Li12Sc4SO11 in Amm2 was studied in GGA-PBEsol, where its unit-cell volume equals 651.6 Å³ and its number of formula units Z equals 2.
Within r²SCAN, Hg₄CdS₂Se₃ in Imm2, orthorhombic is found to have a unit-cell volume of 559.4 Å³ and a number of atoms in the cell of 20.
Within r²SCAN, NbGaPbO₅ in C2/c, monoclinic is found to have a unit-cell volume of 443.8 Å³ and a number of formula units Z of 4.
Within HSEsol, InFe₁₅GdSi₁₅O₄₈ in P1, triclinic is found to have a unit-cell volume of 879.2 Å³ and a number of formula units Z of 1.
Nb6InAl in Pm-3 was studied in r²SCAN, where its unit-cell volume (8 atoms) equals 144.3 Å³ and its volume per atom equals 18.04 Å³.
Within GGA-PBEsol, Pd₄Mo in R3̄m, rhombohedral is found to have a unit-cell volume (hexagonal axes, 15 atoms) of 219.5 Å³ and a volume per atom of 14.63 Å³.
Within r²SCAN, NiCoSi₂ in Pmn2₁, orthorhombic is found to have a unit-cell volume (Z = 2) of 93.44 Å³ and a volume per atom of 11.68 Å³.
Hf₂SiGe in Pmmm, orthorhombic was studied in GGA-PBEsol, where its unit-cell volume (4 atoms) equals 70.50 Å³.
WSnS₅ in I4mm, tetragonal was studied in GGA-PBEsol, where its unit-cell volume (14 atoms) equals 414.4 Å³.
SnPd₂S₆ in C2/m, monoclinic was studied in rev-vdW-DF2, where its unit-cell volume (18 atoms) equals 349.5 Å³.
RbCsBr2 in R-3m was studied in PET-OMat-S (machine-learned potential), where its unit-cell volume (hexagonal axes, 12 atoms) equals 561.7 Å³ and its volume per atom equals 46.81 Å³.
InTaMg₂ in P4/mmm, tetragonal was studied in HSE, where its unit-cell volume (4 atoms) equals 77.66 Å³.